Y3Si2C2 [Cmmm] was studied in PBE, where its unit cell volume equals 262.5 Å³ and its number of atoms in the cell equals 14.